{"compound": "hexagonal B5 Be1 Gd1 Ta2", "space_group": "P6₃/mmc", "method": "r2SCAN", "remark": "the magnetic order is undecided", "magnetic moment [μB/formula unit]": 0.00}
{"compound": "Rb2SrBr4", "space_group": "C2", "method": "r2SCAN", "magnetic moment [μB/formula unit]": 0.00}